Simulation summary

[PBE+U] Eu2SrNi6As6 (Immm, orthorhombic): unit cell volume (Z = 2) = 529.8 Å³
[PET-MAD-S 1.6 (machine-learned potential)] In2NAs (Cm): unit cell volume (24 atoms) = 510.5 Å³
[DFT (PBEsol)] CuCd2ScTe4 (Aem2): unit cell volume (Z = 4) = 1018 Å³
[r²SCAN+U] MgCoTeO6 (P312): unit cell volume (9 atoms) = 95.04 Å³, volume per atom = 10.56 Å³
[PET-OMAD-S (machine-learned potential)] face-centered cubic Zr: unit cell volume = 88.85 Å³, number of atoms in the cell = 4, volume per atom = 22.21 Å³
[r2SCAN meta-GGA] VAgGa (P4/nmm, tetragonal): unit cell volume (6 atoms) = 91.92 Å³
[MS-B86bl] TaW2 (Fd-3m, cubic): unit cell volume (24 atoms) = 411.3 Å³
[PET-OMat-S (machine-learned potential)] MnCo2Pd (P4mm, tetragonal): unit cell volume (4 atoms) = 51.25 Å³, volume per atom = 12.81 Å³
[r²SCAN+rVV10] YB (R-3m, rhombohedral): unit cell volume (hexagonal axes, Z = 6) = 204.8 Å³, volume per atom = 17.07 Å³
[r2SCAN meta-GGA] CrPd4Cu (P4/mmm, tetragonal): unit cell volume (6 atoms) = 84.96 Å³
[r2SCAN meta-GGA] GaAl2PAs2 (Immm, orthorhombic): unit cell volume (Z = 2) = 213.0 Å³
[HSE06 hybrid DFT] alpha-V2C: unit cell volume = 126.4 Å³, number of atoms in the cell = 12